Within r2SCAN meta-GGA, orthorhombic intermetallic Zr3Pd3ZnIn2 (No. 38) is found to have a volume per atom of 18.7 Å3/atom.